Simulation summary

crystal & symmetry & theory & result \\
\hline
Rb2BrF & P4/nmm & r2SCAN+rVV10 shifted to the HSE06 gap & RI at 589 nm (polarization ⊥ c) 1.57; n$_{c}$(589 nm) 1.56 \\
Na4CuAgP2 & C2/m & r2SCAN shifted to the HSE06 gap & refractive index at 589 nm normal to the ab plane 3.29; refractive index n$_{b}$ at 589 nm 2.81; refractive index n$_{a}$ at 589 nm 3.81 \\
Rb2NaAmCl6 & C2/m & r2SCAN+rVV10 shifted to the HSE06 gap & refractive index n$_{b}$ at 589 nm 1.62; 589 nm refractive index along an indicatrix axis inclined at 10° to a 1.63; 589 nm index of refraction with vibration direction nearly normal to (001) 1.64 \\
C$_{9}$H$_{3}$F$_{5}$O$_{2}$ & P$\bar{1}$ & r2SCAN+rVV10 shifted to the HSE06 gap & 589 nm refractive index along an indicatrix axis inclined at 45° to a 1.44; refractive index at 589 nm for light polarized at 53° to b 1.86; refractive index at 589 nm for light polarized at 46° to b 2.27 \\